According to r2SCAN+rVV10, C6H8AuN3 (space group C2/m) has an electrons per atom (filled shells, H 1s) of 0.6 and a band centre from the valence band top (filled shells, H 1s) of -7.02 eV. At the r2SCAN+rVV10 level, Cs₂RbBi₂Ta₃O₁₂ (space group P2₁/m, No. 11) shows a bulk modulus of 39 GPa. According to DFT-r2SCAN, Sr₂Ag₃ZnAl₄ (space group P-4m2, No. 115) has an electrons per atom (filled shells, Ag 4d) of 9.8, a band centre from the Fermi level (filled shells, Ag 4d) of -5.51 eV, an electrons per atom (filled shells, Zn 3d) of 10, a band centre from the Fermi level (filled shells, Zn 3d) of -7.46 eV, an electrons per atom (filled shells, Al 3p) of 2.7 and a band centre from the Fermi level (filled shells, Al 3p) of -2.33 eV. According to DFT-r2SCAN, Na₂AgF₄ (space group P2₁/c, No. 14) (at 300 K) has a lattice thermal conductivity of 2.6 W/(m K), an isotopically pure lattice thermal conductivity of 2.6 W/(m K), a lattice thermal conductivity in 100 nm grains of 2.2 W/(m K), a lattice thermal diffusivity of 0.94 mm²/s, an isochoric heat capacity of 2.73 MJ/(m³ K) and a heat capacity weighted anharmonic linewidth percent of frequency of 4.8. At the DFT-r2SCAN level, BeCd₂ZnTe₄ (space group I-4, No. 82) shows a lowest optical phonon at the zone centre (negative if imaginary) of 46.12 cm⁻¹, a mean lattice thermal conductivity at 300 K of 5.625 W/(m K), a lattice thermal conductivity across the c axis at 300 K of 5.943 W/(m K), a lattice thermal conductivity along the c axis at 300 K of 4.991 W/(m K) and a mean lattice thermal conductivity at 300 K with a single isotope of each element of 5.772 W/(m K). According to r2SCAN shifted to the HSE06 gap, weberite Pb₂Sb₂O₇ (space group Ima2, No. 46) has an onset of direct absorption at 1 per μm of 3.49 eV, a calculated onset above band gap of 0.29 eV, an onset of direct absorption at 10 per μm of 4.18 eV, a direct absorption at 589 nm of 0.00 per μm and an efficiency of an ideal solar cell 0.5 μm thick by direct absorption of 1.3 %. According to r2SCAN shifted to the HSE06 gap, ordered Ba₀.₂₅Sr₂.₇₅AlO₄F (space group P422, No. 89) has a refractive index at 589 nm (across c) of 1.79 and a refractive index at 589 nm (along c) of 1.77. According to DFT-r2SCAN, BaNbF₇ (space group P2₁/m, No. 11) has an elastic constant (C11) of 55.5 GPa, an elastic constant (C12) of 34.1 GPa, an elastic constant (C13) of 25.2 GPa, an elastic constant (C22) of 97.5 GPa, an elastic constant (C23) of 33.5 GPa and an elastic constant (C33) of 84.5 GPa.